{"compound": "Fe6AlSi5", "space_group": "Immm", "method": "PBEsol", "unit cell volume [Å³]": 250.9, "number of atoms in the cell": 24}
{"compound": "Nb3Ir", "space_group": "Pm-3n", "method": "vdW-DF2", "conventional cell volume (8 atoms) [Å³]": 146.7}
{"compound": "Fe3Cu2", "space_group": "R-3m", "method": "MACE-MPA-0 (machine-learned potential)", "remark": "not the ground state", "conventional cell volume (hexagonal axes, Z = 3) [Å³]": 177.9}
{"compound": "Ni5Pb", "space_group": "R32", "method": "MACE-MPA-0 (machine-learned potential)", "cell volume V (hexagonal axes) [Å³]": 230.4, "number of formula units Z": 3, "volume per atom [Å³]": 12.80}
{"compound": "Cs2Au2CdP2", "space_group": "C2/m", "method": "r2SCANh", "unit-cell volume [Å³]": 534.2, "number of atoms in the cell": 14}
{"compound": "B2 MgLa", "space_group": "Pm-3m", "method": "LDA", "cell volume V [Å³]": 57.52, "number of atoms in the cell": 2}
{"compound": "Sr6Ta5O18", "space_group": "R-3", "method": "r²SCAN", "cell volume (hexagonal axes) [Å³]": 1157, "number of formula units Z": 3}
{"compound": "In2Ga2AsSb3", "space_group": "R-3m", "method": "r2SCAN-L", "unit cell volume (hexagonal axes, 24 atoms) [Å³]": 597.7, "volume per atom [Å³]": 24.90}
{"compound": "D022 VPt3", "method": "HSE06+D3", "volume of the conventional unit cell [Å³]": 113.4, "number of atoms in the cell": 8}
{"compound": "K5Na7O6", "space_group": "P1", "method": "r²SCAN", "cell volume (18 atoms) [Å³]": 316.4}
{"compound": "Hf2O", "space_group": "P4_2/mnm", "method": "r²SCAN", "volume of the conventional unit cell [Å³]": 92.58, "number of atoms in the cell": 6}
{"compound": "CsHf3Sb2", "space_group": "P4/mmm", "method": "r2SCAN+rVV10", "cell volume V (6 atoms) [Å³]": 165.4, "volume per atom [Å³]": 27.57}
{"compound": "cubic perovskite rubidium magnesium fluoride", "space_group": "Pm-3m", "method": "r2SCAN+D4", "cell volume V [Å³]": 66.53, "number of atoms in the cell": 5, "volume per atom [Å³]": 13.31}
{"compound": "Pa2VS6", "space_group": "C2/m", "method": "r2SCAN+rVV10", "volume of the conventional unit cell (18 atoms) [Å³]": 363.6, "volume per atom [Å³]": 20.20}
{"compound": "YScCmSbO7", "space_group": "Imma", "method": "r²SCAN", "volume of the unit cell (44 atoms) [Å³]": 568.9}
{"compound": "Co3Ge2Se2", "space_group": "R-3m", "method": "PBEsol", "cell volume (hexagonal axes, 21 atoms) [Å³]": 299.1, "volume per atom [Å³]": 14.24}
{"compound": "Ta6Pt7", "space_group": "R-3m", "method": "r²SCAN", "conventional cell volume (hexagonal axes) [Å³]": 645.3, "number of formula units Z": 3}
{"compound": "In3ScO6", "space_group": "R-3", "method": "PBEsol", "unit-cell volume (hexagonal axes) [Å³]": 771.2, "number of formula units Z": 6}
{"compound": "Ca3Cd4ZnO8", "space_group": "C2/m", "method": "r²SCAN", "conventional cell volume [Å³]": 412.5, "number of formula units Z": 2}
{"compound": "L12 LaPd3", "space_group": "Pm-3m", "method": "BEEF-vdW", "volume of the conventional unit cell [Å³]": 78.04, "number of formula units Z": 1}
{"compound": "Nb2Mn3Si", "space_group": "P63/mmc", "method": "PBEsol", "volume of the conventional unit cell (12 atoms) [Å³]": 155.8}
{"compound": "Sr3Rh(CN)3", "space_group": "P6_3/m", "method": "r²SCAN", "unit cell volume [Å³]": 370.8, "number of formula units Z": 2}
{"compound": "CoIr", "space_group": "R-3m", "method": "SevenNet-0 (machine-learned potential)", "remark": "not the ground state", "cell volume V (hexagonal axes) [Å³]": 76.19, "number of atoms in the cell": 6, "volume per atom [Å³]": 12.70}
{"compound": "BaLu2O3", "space_group": "P-3m1", "method": "r²SCAN", "unit cell volume [Å³]": 92.68, "number of formula units Z": 1}
{"compound": "K2MnBr6", "space_group": "Fm-3m", "method": "r2SCAN+rVV10", "volume of the unit cell (Z = 4) [Å³]": 1045}
{"compound": "Li3AlO2", "space_group": "P-3m1", "method": "r²SCAN", "unit cell volume (Z = 1) [Å³]": 69.18}
{"compound": "Zr3PtPdNiCd3", "space_group": "P-62m", "method": "PBEsol", "cell volume V [Å³]": 325.0, "number of atoms in the cell": 18, "volume per atom [Å³]": 18.06}
{"compound": "ZrNbMoIr", "space_group": "F-43m", "method": "MACE-MPA-0 (machine-learned potential)", "unit cell volume (Z = 4) [Å³]": 275.3}
{"compound": "CdHgSSe", "space_group": "P3m1", "method": "WC", "cell volume V [Å³]": 108.0, "number of atoms in the cell": 4, "volume per atom [Å³]": 26.99}
{"compound": "MnNi", "space_group": "Pmmn", "method": "MEAM (force field)", "unit cell volume (4 atoms) [Å³]": 46.80, "volume per atom [Å³]": 11.70}
{"compound": "zirconium tetrachloride", "space_group": "P2/c", "method": "LDA", "unit-cell volume (Z = 2) [Å³]": 248.0}
{"compound": "Sr2Ag3Al", "space_group": "Cm", "method": "PET-MAD-S 1.6 (machine-learned potential)", "cell volume (12 atoms) [Å³]": 305.3}